## Ca3UO6 [P21/c]
r2SCAN meta-GGA results
vibrational entropy (50 K): 16 J/(mol K)
vibrational entropy (100 K): 58 J/(mol K)
vibrational entropy (200 K): 149 J/(mol K)
vibrational entropy (298 K): 224 J/(mol K)
vibrational entropy (600 K): 380 J/(mol K)
vibrational entropy (1000 K): 503 J/(mol K)

## InGeF7 [No. 4]
r2SCAN meta-GGA results
vibrational entropy (50 K): 13.5 J/(mol K)
vibrational entropy (100 K): 52.2 J/(mol K)
vibrational entropy (200 K): 133.2 J/(mol K)
vibrational entropy (298 K): 199.8 J/(mol K)
vibrational entropy (600 K): 339.3 J/(mol K)
vibrational entropy (1000 K): 450.0 J/(mol K)

## PdTeSe [No. 31]
PBEsol+DMFT results
electronic heat capacity coefficient γ: 3.183 mJ/(mol K²)

## Y-Pt-In-Al compound Y2Pt3InAl4 [No. 115]
r2SCAN meta-GGA results
energy above hull: 73 meV/atom
cohesive energy: 5.22 eV/atom
states at Fermi level: 0.51 per eV per atom
unenhanced Sommerfeld coefficient: 12.0 mJ/(mol K²)
density: 8.57 g/cm³
formation energy with spin-orbit coupling: -1.009 eV/atom

## calcium copper silver arsenide (CaCu2AgAs2) [No. 164]
r2SCAN meta-GGA results
energy above hull: 70 meV/atom
cohesive energy: 3.50 eV/atom
states at Fermi level: 0.49 per eV per atom
unenhanced Sommerfeld coefficient: 6.90 mJ/(mol K²)
density: 6.47 g/cm³

## YPd3Al2 [P63/mmc]
r2SCAN+rVV10, harmonic results
ratio of the lowest phonon gap's upper edge to its lower (1 if there is no gap) by r2SCAN: 1.45
zero-point energy by r2SCAN: 32.8 meV per atom
vibrational entropy at 298 K by r2SCAN: 194.4 J/(mol K)

## platinum nickel silver oxide (PtNi2Ag3O6) [No. 12]
PBEsol+DMFT results
electronic heat capacity coefficient γ: 50.69 mJ/(mol K²)

## Fe2AlB2 [Cmmm]
PBEsol+DMFT results
electronic heat capacity coefficient γ: 27.205 mJ/(mol K²)

## Mg-Pt-Ga compound Mg2Pt2Ga [No. 15]
r2SCAN meta-GGA results
energy above hull: 30 meV/atom
cohesive energy: 4.33 eV/atom
states at Fermi level: 0.23 per eV per atom
unenhanced Sommerfeld coefficient: 2.70 mJ/(mol K²)
density: 9.64 g/cm³
formation energy with spin-orbit coupling: -0.781 eV/atom

## Mg2Ni2Al [Immm], +4.5% shear strain between [001] and [100]
PBEsol+DMFT results
electronic heat capacity coefficient γ: 6.175 mJ/(mol K²)

## Y5Cu4Al [P4/mmm]
r2SCAN meta-GGA results
energy above hull: 28 meV/atom
cohesive energy: 4.24 eV/atom
states at Fermi level: 0.63 per eV per atom
unenhanced Sommerfeld coefficient: 14.8 mJ/(mol K²)
density: 5.65 g/cm³

## ordered FeSe1.5S0.5 [No. 6]
r2SCAN meta-GGA results
vibrational entropy (50 K): 2.4 J/(mol K)
vibrational entropy (100 K): 15.3 J/(mol K)
vibrational entropy (200 K): 46.8 J/(mol K)
vibrational entropy (298 K): 72.0 J/(mol K)
vibrational entropy (600 K): 120.9 J/(mol K)
vibrational entropy (1000 K): 158.4 J/(mol K)

## amorphous Co81B10P9
r2SCAN meta-GGA results
remark: a learned potential made the glass
vibrational entropy at 300 K: 3.22 k_B per atom
zero-point energy: 44.3 meV/atom

## Y2CuGe4 [Amm2]
r2SCAN meta-GGA results
energy above hull: 22 meV/atom
cohesive energy: 4.57 eV/atom
states at Fermi level: 0.27 per eV per atom
unenhanced Sommerfeld coefficient: 4.48 mJ/(mol K²)
density: 6.43 g/cm³

## Lu4NiGa12 [Im-3m]
r2SCAN meta-GGA results
energy above hull: 0.0 meV/atom
cohesive energy: 3.84 eV/atom
states at Fermi level: 0.16 per eV per atom
unenhanced Sommerfeld coefficient: 6.5 mJ/(mol K²)
density: 8.97 g/cm³

## BaTiTeO6 [No. 149]
r2SCAN meta-GGA results
isochoric heat capacity (50 K): 34.2 J/(mol K)
isochoric heat capacity (100 K): 72.0 J/(mol K)
isochoric heat capacity (200 K): 131.4 J/(mol K)
isochoric heat capacity (298 K): 167.4 J/(mol K)
isochoric heat capacity (600 K): 206.1 J/(mol K)
isochoric heat capacity (1000 K): 217.8 J/(mol K)

## copper lithium molybdenum oxide (Cu2Li2MoO4) [No. 12]
PBEsol+DMFT results
electronic heat capacity coefficient γ: 7.776 mJ/(mol K²)

## thallium copper hafnium sulfide (TlCuHfS3) [No. 63]
r2SCAN meta-GGA results
isochoric heat capacity (50 K): 54.6 J/(mol K)
isochoric heat capacity (100 K): 93.0 J/(mol K)
isochoric heat capacity (200 K): 128.4 J/(mol K)
isochoric heat capacity (298 K): 139.2 J/(mol K)
isochoric heat capacity (600 K): 147.0 J/(mol K)
isochoric heat capacity (1000 K): 148.8 J/(mol K)

## silicon strontium oxide glass (Si0.84Sr0.16O1.84)
r2SCAN+rVV10 results
remark: a learned potential made the glass
vibrational entropy at 300 K: 1.90 k_B per atom
zero-point energy: 98.2 meV/atom

## PdGe (palladium monogermanide) [No. 216]
PBEsol+DMFT results
electronic heat capacity coefficient γ: 2.134 mJ/(mol K²)

## Pd-Ni compound Pd2Ni [No. 139], (1 0 0) surface plane, 4.1 Å thick layer
PBEsol+DMFT results
electronic heat capacity coefficient γ: 30.78 mJ/(mol K²)

## NaMnF4 [P21/c]
r2SCAN+U results
vibrational entropy (50 K): 11.4 J/(mol K)
vibrational entropy (100 K): 40.8 J/(mol K)
vibrational entropy (200 K): 100.2 J/(mol K)
vibrational entropy (298 K): 147.0 J/(mol K)
vibrational entropy (600 K): 242.4 J/(mol K)
vibrational entropy (1000 K): 316.2 J/(mol K)

## Ca-Pd-Zn-Ga compound CaPdZnGa [No. 160]
r2SCAN meta-GGA results
energy above hull: 77 meV/atom
cohesive energy: 3.19 eV/atom
states at Fermi level: 0.51 per eV per atom
unenhanced Sommerfeld coefficient: 4.80 mJ/(mol K²)
density: 5.65 g/cm³

## Ba-Ag-Zn compound Ba2Ag6Zn3 [No. 189]
r2SCAN meta-GGA results
energy above hull: 90 meV/atom
cohesive energy: 2.47 eV/atom
states at Fermi level: 0.36 per eV per atom
unenhanced Sommerfeld coefficient: 9.2 mJ/(mol K²)
density: 7.24 g/cm³

## Ti-Nb-Mo compound TiNb4Mo3 [No. 47]
r2SCAN meta-GGA results
energy above hull: 22 meV/atom
cohesive energy: 6.00 eV/atom
states at Fermi level: 0.94 per eV per atom
unenhanced Sommerfeld coefficient: 17.76 mJ/(mol K²)
density: 8.72 g/cm³

## Ir-Rh compound Ir2Rh [No. 71]
DFT (PBEsol) results
lowest optical phonon at the zone centre (negative if imaginary): 132.0 cm⁻¹
mean linear thermal expansion coefficient at 300 K: 6.417 10⁻⁶/K
mean Grüneisen parameter at 300 K: 2.376
heat capacity at constant pressure at 300 K: 74.13 J/(mol K)
entropy at 298.15 K: 100.23 J/(mol K)

## Pd2Te [P63/mmc]
PBEsol+DMFT results
electronic heat capacity coefficient γ: 4.254 mJ/(mol K²)

## strontium calcium telluride (Sr2CaTe3) [No. 71]
r2SCAN+rVV10 results
isochoric heat capacity (50 K): 75.6 J/(mol K)
isochoric heat capacity (100 K): 121.8 J/(mol K)
isochoric heat capacity (200 K): 141.6 J/(mol K)
isochoric heat capacity (298 K): 145.8 J/(mol K)
isochoric heat capacity (600 K): 148.8 J/(mol K)
isochoric heat capacity (1000 K): 149.4 J/(mol K)

## Sn4SbSe3 [I4/mmm]
r2SCAN+rVV10 results
energy above hull: 60 meV/atom
cohesive energy: 3.40 eV/atom
states at Fermi level: 0.31 per eV per atom
unenhanced Sommerfeld coefficient: 5.84 mJ/(mol K²)
density: 6.36 g/cm³
formation energy with spin-orbit coupling: -0.295 eV/atom

## KYGeS4 [No. 4]
r2SCAN+rVV10 results
vibrational entropy (50 K): 25.2 J/(mol K)
vibrational entropy (100 K): 75.6 J/(mol K)
vibrational entropy (200 K): 161.0 J/(mol K)
vibrational entropy (298 K): 221.2 J/(mol K)
vibrational entropy (600 K): 337.4 J/(mol K)
vibrational entropy (1000 K): 424.9 J/(mol K)

## calcium manganese nitride (Ca3MnN4) [No. 62]
r2SCAN meta-GGA results
energy above hull: 31 meV/atom
cohesive energy: 4.51 eV/atom
states at Fermi level: 0.27 per eV per atom
unenhanced Sommerfeld coefficient: 5.04 mJ/(mol K²)
density: 3.59 g/cm³

## Sc-Pd-Sn compound ScPd3Sn2 [No. 65]
r2SCAN meta-GGA results
energy above hull: 124 meV/atom
cohesive energy: 4.44 eV/atom
states at Fermi level: 0.40 per eV per atom
unenhanced Sommerfeld coefficient: 5.64 mJ/(mol K²)
density: 9.21 g/cm³
formation energy with spin-orbit coupling: -0.629 eV/atom